Computed values

Q: What does r2SCAN give for Na3Ca3AlP4 (P6_3mc)?
A: The conduction-band Fröhlich electron–phonon coupling constant is 1.10, the polaron binding energy for electrons is 40 meV, the electron polaron effective mass is 0.54 m₀, the dimensionless Fröhlich hole–phonon coupling constant is 1.32, the polaron binding energy for holes is 48 meV and the hole-polaron mass m_pol is 0.69 m₀.

Q: What does r2SCAN give for Ba3Ga4O9 (P-1)?
A: The conduction-band Fröhlich electron–phonon coupling constant is 2.43, the polaron binding energy for electrons is 112 meV, the electron polaron effective mass is 0.63 m₀, the dimensionless Fröhlich hole–phonon coupling constant is 11.4 and the ⟨ħω_LO⟩ is 45 meV.

Q: What does r2SCAN give for Cd2P3Cl (C2/c)?
A: The conduction-band Fröhlich electron–phonon coupling constant is 0.950, the polaron binding energy for electrons is 18 meV, the electron polaron effective mass is 0.43 m₀, the dimensionless Fröhlich hole–phonon coupling constant is 1.13, the polaron binding energy for holes is 21 meV and the hole-polaron mass m_pol is 0.62 m₀.

Task: estimate the r2SCAN+rVV10 and r2SCAN result for Ba3YSb3 (C2/c).
Answer: conduction-band Fröhlich electron–phonon coupling constant 0.915, polaron binding energy for electrons 16 meV, electron polaron effective mass 0.52 m₀, dimensionless Fröhlich hole–phonon coupling constant 0.597, polaron binding energy for holes 10 meV and hole-polaron mass m_pol 0.22 m₀